First-principles data

WC gives B2NAs [#160] a conventional cell volume (hexagonal axes, Z = 3) of 116.8 Å³.
r2SCAN meta-GGA predicts that TlBiMoO5 [P-1] has a cell volume of 295.8 Å³, a number of formula units Z of 2 and a volume per atom of 18.49 Å³.
r2SCAN meta-GGA predicts that Heusler-type Mn3Si has a unit cell volume of 180.2 Å³ and a number of atoms in the cell of 16.
PBEsol+D4+SOC predicts that CsSrCl3 [#127] has a volume of the conventional unit cell of 336.2 Å³, a number of atoms in the cell of 10 and a volume per atom of 33.62 Å³.
SevenNet-0 (machine-learned potential) gives TiPtAl5 [#123] a cell volume (Z = 1) of 115.9 Å³.
DFT (PBE) gives alpha-Cr a unit cell volume (2 atoms) of 23.00 Å³ and a volume per atom of 11.50 Å³.
r2SCAN+rVV10 gives Eu2SiO4 [#11] a volume of the unit cell (14 atoms) of 199.8 Å³.
PET-OMAD-S (machine-learned potential) gives Ca4Te3Se [Pm-3m] a volume of the conventional unit cell of 237.8 Å³, a number of atoms in the cell of 8 and a volume per atom of 29.73 Å³.